Computed values

[r²SCAN] Sr3CaAl8 in R3m: shear modulus G = 41.4 GPa, elastic modulus = 98.8 GPa, lateral contraction ratio ν = 0.19, density = 3.13 g/cc, bulk modulus of elasticity = 53.6 GPa, universal anisotropy index (5G_V/GR + KV/KR − 6) = 0.00
[r²SCAN] Y2FeGa6 in Fm-3m: shear modulus G = 32.8 GPa, elastic modulus = 87.5 GPa, lateral contraction ratio ν = 0.33, density = 6.66 g/cc, bulk modulus of elasticity = 86.7 GPa, universal anisotropy index (5G_V/GR + KV/KR − 6) = 2.9
[r²SCAN] cryolite-type Na3CrF6: shear modulus G = 28 GPa, elastic modulus = 72 GPa
[r²SCAN] CsCuTe2S2 in P2_12_12_1: shear modulus G = 5 GPa, elastic modulus = 13 GPa